| Formula | Symmetry | Method | Result |
|---|---|---|---|
| HfTiN2Br2 | Pmmn | r2SCAN+D3 | net moment per formula unit 0.00 μB |
| La2(Te2O4)(SO4)2 | P-1 | r2SCAN+rVV10 | total magnetic moment 0.00 μB per formula unit |
| Ti4NbGa3 | I4/mcm | DFT-PBEsol | magnetic moment per formula unit 0.91 μB |
| ZrTiS4 | P-3m1 | HSE06+D3 | net magnetisation 0.00 μB per formula unit |